tetragonal Gd2Y2O4TeF2 in I4/mmm, No. 139
functional: HSE06 hybrid DFT
computed electronic band gap: 1.65 eV

cubic NaCu3ZrTe4 in P-43m, No. 215
functional: HSE06 hybrid DFT
computed electronic band gap: 2.35 eV

tetragonal ordered Hf2In2.5Al0.5 in P4/m, No. 83
functional: r2SCAN meta-GGA
computed electronic band gap: 0.00 eV

C2BiO3 in C2/m, -2.4% biaxial strain in the (100) plane, other dimensions held
functional: TASK
computed electronic band gap: 2.79 eV

rhombohedral ZrTi3Mo6Cr2 in R3m, No. 160
functional: DFT-LDA
computed electronic band gap: 0.00 eV

AlYMg2 in Fm-3m
functional: DFT (PBEsol)
computed electronic band gap: 0.00 eV

orthorhombic Cs2Ni2CoS4 in Fmmm, No. 69
functional: r2SCAN0
computed electronic band gap: 3.33 eV

L12 CrNi3 in Pm-3m, No. 221
functional: DFT-LDA
computed electronic band gap: 0.00 eV